KPdCl2F [P4/mmm] | DFT-r2SCAN | potassium electric field gradient (V<sub>zz</sub>): -0.112 ×10²¹ V/m² | η<sub>Q</sub>(K): 0.00 | absolute value of the nuclear quadrupole coupling constant of potassium: 0.164 MHz | frequency of the uppermost K NQR line: 0.082 MHz | chlorine electric field gradient (V<sub>zz</sub>): 20.2 ×10²¹ V/m² | η<sub>Q</sub>(Cl): 0.04